Simulation summary

We ran r²SCAN+U+rVV10 on TlCaVCl₆ (P312, no. 149) and found that its m_e* is 18.00 m_e.
We ran r2SCAN meta-GGA on Sr4Al6MoO16 (I-4m2) and found that its m_e* is 7.70 m_e.
When MgZn₂CdTe₄ (Pm, no. 6) is calculated with GGA-PBEsol, the m_e* is 0.10 m_e.
We ran r²SCAN+rVV10 on Y₂S₂BrCl (Pmm2, no. 25) and found that its m_e* is 0.96 m_e.